According to r2SCAN+U, MnNiO2 (#227) has a net moment of 0.00 μB/formula unit.

At the r2SCAN+rVV10 level, CSSc2 (#166) shows a net moment of 0.00 μB/formula unit.

According to r²SCAN, half-Heusler HfIrBi (F-43m) has a net moment of 0.00 μB/formula unit.

According to PBE+U, CoF3 (R-3c) (remark: not the ground state) has a net moment of 4.00 μB/formula unit.

According to HSE06+D3, CsCOF3 (P21/c) has a net moment of 0.00 μB/formula unit.

At the r²SCAN level, CuS2Zn (#122) shows a net moment of 0.00 μB/formula unit.

According to HSE, double perovskite NbO6ScSr2 (#14) has a net moment of 0.00 μB/formula unit.

At the r²SCAN level, Co4Nb4Si7 (#139) shows a net moment of 0.00 μB/formula unit.

According to r²SCAN, AlF6Rh (#155) has a net moment of 0.00 μB/formula unit.

At the GGA-PBE level, K2MnS2 (#72) shows a net moment of 0.00 μB/formula unit.

At the r2SCAN+rVV10 level, CaGeSe2 (Pm) shows a net moment of 0.00 μB/formula unit.

At the r2SCAN+U level, Br2Cl2Li2V (#65) shows a net moment of 0.00 μB/formula unit.